* NaCuCl2 (R-3m): r2SCAN+rVV10 unit cell volume (hexagonal axes) 221.6 Å³, number of atoms in the cell 12
* Zr2VRh5 (Pbam): r²SCAN unit cell volume (Z = 2) 246.7 Å³
* PdPt2AsTe (P21/m): r²SCAN cell volume V (10 atoms) 193.4 Å³, volume per atom 19.34 Å³
* CuFeH4 (Cmmm): GGA-PBEsol unit cell volume (Z = 2) 81.17 Å³
* ordered In0.5Ga0.5Te (I222): LDA unit cell volume (16 atoms) 436.2 Å³
* SbOF (P21/m): r2SCAN+rVV10 conventional cell volume (Z = 2) 101.4 Å³
* PbGeSSe (Pmc21): GGA-PBEsol cell volume 187.8 Å³, number of formula units Z 2
* Cs2AgGaF6 (Fm-3m): r2SCAN+D3(BJ)-ATM unit cell volume (Z = 4) 673.3 Å³, volume per atom 16.83 Å³